Computed values

DFT-r2SCAN run on tetragonal La3BiO2 (No. 139) finished: cell volume V = 287.4 Å³, number of atoms in the cell = 12, volume per atom = 23.95 Å³
WC run on β-Mg3As2 (No. 164) finished: cell volume V (5 atoms) = 105.5 Å³